Calculated properties

r²SCAN+U predicts that Tl2U3TaO12 (P-1) has a total spin moment of 1.00 μB per formula unit.
HSEsol predicts that Y3TiO6 (P-62m) (remark: another spin order may be lower) has a total spin moment of 0.94 μB per formula unit.
r²SCAN predicts that Ba2FeReO6 (I4/mmm) has a total spin moment of 3.0 μB per formula unit.
r²SCAN+rVV10 gives NaGa4SnSb3 (P-43m) a total spin moment of 0.00 μB per formula unit.
GGA-PBEsol gives Fe2CoNi5 (Pmmm) (remark: another spin order may be lower) a total spin moment of 10.31 μB per formula unit.
PBE+U gives CaMn3Co4O12 (Im-3) (remark: another spin order may be lower) a total spin moment of 19.0 μB per formula unit.
r²SCAN+D3(BJ) gives Ru2Si3 (I4/mmm) (remark: another spin order may be lower) a total spin moment of 1.23 μB per formula unit.
r²SCAN+rVV10 gives alpha-TiNBr a total spin moment of 0.00 μB per formula unit.
r²SCAN predicts that LaGdCuO4 (Cmcm) (remark: other calculations of this phase find no net moment) has a total spin moment of 7.00 μB per formula unit.
r²SCAN+rVV10 predicts that Y4HgTe3 (Pm-3m) has a total spin moment of 0.00 μB per formula unit.
r²SCAN gives Sr21La6O26 (Immm) a total spin moment of 0.00 μB per formula unit.
HSE06 predicts that YAg4Ir3(SO4)8 (C2/m) has a total spin moment of 0.00 μB per formula unit.